Computed values

| Formula | Space group | Theory | Computed band gap [eV] |
|---|---|---|---|
| Sr2MgAsP | Cmc21 | HSE06 hybrid DFT | 1.96 |
| PbYBiZrO6 | R3 | HSE06 hybrid DFT | 4.13 |